CrFeP (space group Pnma) | DFT (r2SCAN) | elastic compliance S11 at 0 K 3.46 1/TPa | elastic compliance S22 at 0 K 3.10 1/TPa | elastic compliance S33 at 0 K 2.73 1/TPa | elastic compliance S12 at 0 K -0.71 1/TPa | elastic compliance S13 at 0 K -0.51 1/TPa | elastic compliance S23 at 0 K -0.60 1/TPa
Sc₂Se₃ (space group Fddd) | DFT (r2SCAN) | elastic compliance S11 at 0 K 13.9 1/TPa | elastic compliance S22 at 0 K 10.5 1/TPa | elastic compliance S33 at 0 K 10.7 1/TPa | elastic compliance S12 at 0 K -2.84 1/TPa | elastic compliance S13 at 0 K -3.69 1/TPa | elastic compliance S23 at 0 K -1.11 1/TPa
TiB (space group Pnma) | DFT (r2SCAN) | elastic compliance S11 at 0 K 2.55 1/TPa | elastic compliance S22 at 0 K 1.95 1/TPa | elastic compliance S33 at 0 K 2.53 1/TPa | elastic compliance S12 at 0 K -0.34 1/TPa | elastic compliance S13 at 0 K -0.60 1/TPa | elastic compliance S23 at 0 K -0.18 1/TPa
GeS₂ (space group I-42d) | DFT (r2SCAN) | sum of the 0 K compliance matrix elements S11 and S12 57.2 1/TPa | elastic compliance S13 at 0 K -31.2 1/TPa | elastic compliance S33 at 0 K 56.8 1/TPa
1T-HfS₂ (space group P-3m1) | r2SCAN+rVV10 | sum of the 0 K compliance matrix elements S11 and S12 5.69 1/TPa | elastic compliance S13 at 0 K -1.28 1/TPa | elastic compliance S33 at 0 K 29.0 1/TPa
Be₂CaN₂ (space group I4/mcm) | DFT (r2SCAN) | sum of the 0 K compliance matrix elements S11 and S12 1.99 1/TPa | elastic compliance S13 at 0 K -0.34 1/TPa | elastic compliance S33 at 0 K 7.83 1/TPa